compound	symmetry	theory	remark	result
Ge9Si	I-4m2	PET-OMat-S (machine-learned potential)	-	unit-cell volume 470.6 Å³; number of atoms in the cell 20
TaHf5	P-62m	DFT (PBEsol)	-	unit-cell volume (Z = 1) 125.3 Å³
NaZr2N3	P-3m1	r2SCAN meta-GGA	-	unit-cell volume (6 atoms) 77.52 Å³
Pt$_2$S$_2$SeSn	No. 12	DFT (PBEsol)	-	unit-cell volume 478.9 Å³; number of formula units Z 4
LiNaO$_6$Ta$_2$	No. 146	DFT (PBE)	-	unit-cell volume (hexagonal axes, 30 atoms) 347.2 Å³
InSi$_6$	No. 164	r2SCAN meta-GGA	-	unit-cell volume (7 atoms) 143.6 Å³
CaRu3SnGe	P-6m2	r2SCAN meta-GGA	doubtful	unit-cell volume (Z = 1) 111.4 Å³
AuBaScTe$_3$	No. 63	r2SCAN meta-GGA	-	unit-cell volume (24 atoms) 736.9 Å³
AlB$_4$Ti	No. 47	PET-OMat-S (machine-learned potential)	-	unit-cell volume 50.99 Å³; number of formula units Z 1
H$_8$Mg$_3$Sr	No. 221	r2SCAN meta-GGA	-	unit-cell volume 127.6 Å³; number of atoms in the cell 12
Yb2Zn17	R-3m	r2SCAN meta-GGA	-	unit-cell volume (hexagonal axes, Z = 3) 886.4 Å³; volume per atom 15.55 Å³
Cd4S3Se	Pm	DFT (PBE)	-	unit-cell volume 217.2 Å³; number of formula units Z 1; volume per atom 27.16 Å³